Compound & Symmetry & Functional & Cv (T = 50 K) [J/(mol K)] & Cv (T = 100 K) [J/(mol K)] & Cv (T = 200 K) [J/(mol K)] & Cv (T = 298 K) [J/(mol K)] & Cv (T = 600 K) [J/(mol K)] & Cv (T = 1000 K) [J/(mol K)] \\
\hline
F7PbTa & P2_1/m & r2SCAN & 56.7 & 100.8 & 160.2 & 188.1 & 214.2 & 220.5 \\
yttrium oxyfluoride (YOF) & Pnma & r2SCAN & 7.2 & 25.5 & 50.7 & 61.8 & 71.1 & 73.5 \\
rubidium disulfide (Rb2S2) & P-62m & r2SCAN+rVV10 & 49.6 & 76.0 & 90.4 & 94.8 & 98.4 & 99.2 \\
lead hydroxide chloride (Pb(OH)Cl) & Pnma & r2SCAN & 32.0 & 50.8 & 69.2 & 78.4 & 87.6 & 91.2 \\
Ba3Cu2Mg2Sb4 & P-3m1 & r2SCAN+rVV10 & 128 & 211 & 254 & 265 & 272 & 274 \\
calcium peroxide (CaO2) & Pna2_1 & r2SCAN & 5.4 & 24.6 & 49.5 & 59.7 & 69.9 & 72.9 \\
Ag2MnSe4Sn & Pmn2_1 & r2SCAN+rVV10 & 89.6 & 147.2 & 182.4 & 192.0 & 197.6 & 199.2 \\
octalithium plumbate (Li8PbO6) & R-3 & r2SCAN & 22 & 82 & 207 & 276 & 345 & 363 \\
Al2As2Sr & R-3m & r2SCAN+rVV10 & 31.5 & 71.0 & 104.0 & 114.5 & 122.0 & 123.5 \\
yttrium dioxymonocyanamide (Y2O2(CN2)) & P6_3/mmc & r2SCAN & 14.7 & 52.5 & 101.5 & 126.0 & 153.3 & 164.5 \\
Cu3K3P2 & R-3m & r2SCAN & 80.0 & 136.0 & 176.0 & 188.0 & 196.8 & 198.4 \\
Ga2LaO6Y & Pmc2_1 & r2SCAN & 27 & 81 & 160 & 198 & 234 & 244 \\
CsLiBr2 & P4/nmm & r2SCAN+rVV10 & 54.8 & 77.2 & 91.6 & 95.6 & 98.8 & 99.2 \\
Co3O8Te & R-3m & r2SCAN+U+rVV10 & 17 & 53 & 143 & 204 & 270 & 288 \\
scandium(III) telluride (Sc2Te3) & C2/m & r2SCAN+rVV10 & 50.5 & 91.0 & 114.0 & 119.5 & 123.5 & 124.5 \\
BaMn2V2O8 & I41/acd & r2SCAN+U & 46 & 117 & 204 & 248 & 299 & 315 \\
GeMg6O8 & Fm-3m & r2SCAN & 10 & 63 & 195 & 270 & 344 & 363 \\
Cr3Mg2S8Ti & R-3m & r2SCAN & 45 & 146 & 266 & 307 & 337 & 344 \\
germanium diphosphide (GeP2) & Pbam & r2SCAN+rVV10 & 12.6 & 31.2 & 55.2 & 64.8 & 72.0 & 73.8 \\
FeGe2LiO6 & C2/c & r2SCAN+U & 20 & 68 & 141 & 181 & 227 & 241 \\
O3VY & P6_3cm & r2SCAN+U & 9.5 & 35.5 & 78.0 & 98.0 & 117.0 & 122.0 \\
K2CrCl5·H2O & Pnma & r2SCAN+U & 79 & 145 & 201 & 222 & 244 & 255 \\
Na4La3CeS8 & R-3m & r2SCAN+rVV10 & 107 & 251 & 350 & 376 & 394 & 397 \\
PdSO3 & P21/m & r2SCAN+rVV10 & 17.0 & 38.5 & 68.0 & 85.0 & 109.5 & 118.5 \\